Computed values

GFN1-xTB (tight binding) gives TiMo2SnS8 [C2/m, monoclinic] a unit cell volume (Z = 2) of 465.8 Å³.

r2SCAN gives Na2BaP2 [I4/mmm, tetragonal] a unit cell volume of 246.6 Å³ and a number of atoms in the cell of 10.

r2SCAN+D3(BJ) gives C13H10N4S5 [C2, monoclinic] a unit cell volume of 781.8 Å³, a number of formula units Z of 2 and a volume per atom of 12.22 Å³.

r2SCAN+rVV10 predicts that Y3SbTe3 [R3m] has a unit cell volume (hexagonal axes, 21 atoms) of 696.4 Å³.